Simulation summary

Crystal; Case; Theory; Remark; Result
PtTe2 contact to ML BiOBr; -; r²SCAN+rVV10 with HSE06 band edges; this method failed a lab check: a barrier's change between two contacts, against spectra; "Φ_Bn -0.218 eV; Φ_Bp 3.33 eV"
cubic LaSe(100)/trirutile Bi2MgO6(100); -; r²SCAN+rVV10 with HSE06 band edges; this method failed a lab check: a barrier's change between two metals on one substrate; "Φ_Bn -1.02 eV; Φ_Bp 2.08 eV"
trigonal ZrTe2(0001)/orthorhombic TlF(001); -; r²SCAN+rVV10 with HSE06 band edges; this method failed a lab check: a barrier's change between two metals on one substrate; "Φ_Bn 2.31 eV; Φ_Bp 1.19 eV"
Pt/CdZnTe2(110) metal-semiconductor junction; -; r²SCAN with HSE06 band edges; "this method failed a lab check: a barrier's change between two contacts on one III–V crystal; this method failed a lab check: a barrier's change between two nitrides or other such compounds on Si or Ge"; "Φ_Bn 0.806 eV; Φ_Bp 0.671 eV"
PdSi/Cd2SeTe(001) metal-semiconductor junction; -; r²SCAN with HSE06 band edges; "this method failed a lab check: a barrier's change between two contacts on one III–V crystal; this method failed a lab check: a barrier's change between two nitrides or other such compounds on Si or Ge"; "Φ_Bn 0.05 eV; Φ_Bp 1.05 eV"
Pmmn Ag3Sn(100) on F-43m BN(110); -; r²SCAN+rVV10 with HSE06 band edges; this method failed a lab check: a barrier's change between two metals on one substrate; "Φ_Bn 2.04 eV; Φ_Bp 3.75 eV"
monoclinic NbSb2(20-1)/rhombohedral AgScO2(01-12); -; r²SCAN+rVV10 with HSE06 band edges; this method failed a lab check: a barrier's change between two metals on one substrate; "Φ_Bn 1.18 eV; Φ_Bp 2.34 eV"
Pt2Si/Si(110) metal-semiconductor junction, with segregated P; -; r²SCAN with HSE06 band edges; this method failed its lab check; "Φ_Bn 0.46 eV; Φ_Bp 0.65 eV"
gallium replacing silicon at the interface of C54 TiSi2(010) on Si(001); 2D concentration of 1.35×10¹⁴ atoms per cm²; DFT-r2SCAN; "an idealized interface; this method failed its lab check"; "n-type Schottky barrier height 0.30 eV; valence-band Schottky barrier 0.48 eV"
P63/mmc Re(10-10) on C2/c Li3TaO4(001); -; r²SCAN+rVV10 with HSE06 band edges; this method failed a lab check: a barrier's change between two metals on one substrate; "Φ_Bn 2.16 eV; Φ_Bp 4.00 eV"
Zr/CdS(0001) metal-semiconductor junction; -; r²SCAN with HSE06 band edges; "this method failed a lab check: a barrier's change between two contacts on one III–V crystal; this method failed a lab check: a barrier's change between two nitrides or other such compounds on Si or Ge"; "Φ_Bn -0.50 eV; Φ_Bp 2.67 eV"
R-3m PtCoO2(0001) on Fm-3m SrTe(100); -; r²SCAN+rVV10 with HSE06 band edges; this method failed a lab check: a barrier's change between two metals on one substrate; "Φ_Bn 0.468 eV; Φ_Bp 1.73 eV"
RuAl/AlGaN2(000-1) metal-semiconductor junction; -; r²SCAN with HSE06 band edges; this method failed its lab check; "Φ_Bn 1.98 eV; Φ_Bp 2.21 eV"
fcc Ag(100)/hexagonal KSnAs(10-10); -; r²SCAN+rVV10 with HSE06 band edges; this method failed a lab check: a barrier's change between two metals on one substrate; "Φ_Bn 0.774 eV; Φ_Bp 0.0873 eV"
P4/mmm CoPt(101) on I41/amd NbBO4(110); -; r²SCAN+rVV10 with HSE06 band edges; this method failed a lab check: a barrier's change between two metals on one substrate; "Φ_Bn 0.79 eV; Φ_Bp 3.51 eV"
ScPt/AlGaN2(10-10) metal-semiconductor junction; -; r²SCAN with HSE06 band edges; this method failed its lab check; "Φ_Bn 2.01 eV; Φ_Bp 2.18 eV"
PtTe2 on 3C-SiC(110); -; r²SCAN with HSE06 band edges; this method failed its lab check; "Φ_Bn 0.71 eV; Φ_Bp 1.51 eV"
I4/mmm In(101) on Imma Zn2SnO4(010) [spinel (110)]; -; r²SCAN+rVV10 with HSE06 band edges; this method failed a lab check: a barrier's change between two metals on one substrate; "Φ_Bn 0.426 eV; Φ_Bp 2.39 eV"
ZrPt3/β-Ga2O3(001) metal-semiconductor junction; -; r²SCAN with HSE06 band edges; this method failed its lab check; "Φ_Bn 0.38 eV; Φ_Bp 3.81 eV"
Fm-3m Pd(111) on R-3m Ba3P2O8(0001); -; r²SCAN+rVV10 with HSE06 band edges; this method failed a lab check: a barrier's change between two metals on one substrate; "Φ_Bn 4.62 eV; Φ_Bp 2.44 eV"
orthorhombic Cu3Sn(100)/monoclinic Ta2O5(100); -; r²SCAN+rVV10 with HSE06 band edges; this method failed a lab check: a barrier's change between two metals on one substrate; "Φ_Bn 0.50 eV; Φ_Bp 4.19 eV"
Pd2Si/BP(001) metal-semiconductor junction; -; r²SCAN with HSE06 band edges; "this method failed a lab check: a barrier's change between two contacts on one III–V crystal; this method failed a lab check: a barrier's change between two nitrides or other such compounds on Si or Ge"; "Φ_Bn 1.45 eV; Φ_Bp 0.496 eV"
interface between Co(0001) and baddeleyite-type ZrO2(−111); -; r²SCAN+rVV10 with HSE06 band edges; -; Φ_Bn 1.58 eV
Pmmn Cu3Al(100) on F-43m AlSb(111)A, fit 2; -; r²SCAN+rVV10 with HSE06 band edges; this method failed a lab check: a barrier's change between two metals on one substrate; "Φ_Bn 0.886 eV; Φ_Bp 0.668 eV"